Calculated properties

Calculations on the (210) surface plane of orthorhombic MgB4O7 (Cmcm, No. 63) (terminated by O (out of B3O6), with BO, B2O3 (out of B3O6), Mg, BO3 (out of B3O6), BO, B3O5 (out of B3O6) and Mg beneath, from the bulk band edges) with HSE06 yield a surface ionisation energy of 9.47 eV.
Calculations on the (100) surface plane of orthorhombic ordered Hg0.5Cd0.5Se (Pmn21, No. 31) (HgCdSe2-terminated, with HgCdSe2 beneath, from the bulk band edges) with HSE06 yield a surface ionisation energy of 5.88 eV.
Calculations on the (010) surface plane of wurtzite-derived Zn2PN3 (N-terminated, with Zn2P beneath, from the bulk band edges) with HSE06 yield a surface ionisation energy of 6.22 eV.
With HSE06, we obtain for the (01-11) surface of MgZn2N2 (P-3m1) (ending in N over MgZn2, from the bulk band edges) a surface ionisation energy of 3.34 eV.
Calculations on the (11-20) surface plane of rocksaline MgMoN2 (4.3 Å film) with HSE06 yield a surface ionisation energy of 4.15 eV.
With HSE06, we obtain for the (11-20) surface of ZnAlAsS (R3m) (ending in ZnAlAsS over ZnAlAsS, from the bulk band edges) a surface ionisation energy of 5.85 eV.
Calculations on the (100) surface of Pb2O3 (P21/c) with r²SCAN yield a surface ionisation energy of 5.66 eV.
With HSE06, we obtain for the (010) surface plane of monoclinic SrLaMnTaO6 (Pc, No. 7) (O-terminated, with O and SrO beneath, from the bulk band edges) a surface ionisation energy of 5.62 eV.